Simulation summary

At the r2SCAN+U level, LiCo2F6 (P4_2nm) shows a first-neighbor distance r(Co–F) of 1.88 Å and a first-neighbor distance r(Li–F) of 1.98 Å.